| Compound | Space group | Functional | Result |
|---|---|---|---|
| NiNb | R-3m, rhombohedral | r2SCAN+rVV10 | cell volume (hexagonal axes) 1084 Å³; number of formula units Z 39 |
| Zn4In2Te5 | I41/amd | r2SCAN+rVV10 | unit cell volume (Z = 4) 1340 Å³ |
| Ga2TeSe | P63mc, hexagonal | DFT (LDA) | conventional cell volume 209.7 Å³; number of formula units Z 2 |
| NbO4SeF | P21/c, monoclinic | r2SCAN+rVV10 | conventional cell volume (28 atoms) 394.8 Å³ |
| Tl3AlSi2Te6 | P-31c | r2SCAN+rVV10 | conventional cell volume (Z = 2) 793.4 Å³ |
| AlMgB2C2 | Pmm2, orthorhombic | revTPSS | cell volume 63.80 Å³; number of formula units Z 1 |
| InAl3Sb4 | P-43m, cubic | MACE-MPA-0 (machine-learned potential) | cell volume (8 atoms) 250.6 Å³ |
| Zn2Cu4Y3 | C2/m, monoclinic | DFT-PBEsol | unit cell volume 323.4 Å³; number of atoms in the cell 18; volume per atom 17.97 Å³ |
| Mo4NbTa | P-3m1, trigonal | r2SCAN+SOC | unit cell volume 97.89 Å³; number of formula units Z 1; volume per atom 16.31 Å³ |
| CaN4 | P4/mbm, tetragonal | DFT-r2SCAN | cell volume (10 atoms) 129.1 Å³ |
| PmRbF4 | Pnma, orthorhombic | DFT-r2SCAN | volume of the conventional unit cell 378.0 Å³; number of formula units Z 4 |
| Hg2MgCaAs2 | P1, triclinic | MACE-MPA-0 (machine-learned potential) | cell volume 150.3 Å³; number of formula units Z 1 |